NaTlPu2Cl8 (space group P2/m) by r²SCAN+U → sodium electric field gradient (V$_{zz}$) 0.90 ×10²¹ V/m², asymmetry parameter of the electric field gradient at Na 0.34, magnitude of the Na quadrupole coupling constant 2.26 MHz, position of the highest-frequency peak in the sodium NQR spectrum 1.15 MHz, thallium electric field gradient (V$_{zz}$) 8.26 ×10²¹ V/m², asymmetry parameter of the electric field gradient at Tl 0.66
Pu(SeO3)2 (space group P21/c) by r²SCAN+U → magnetisation μ$_{0M}$ 0.35 T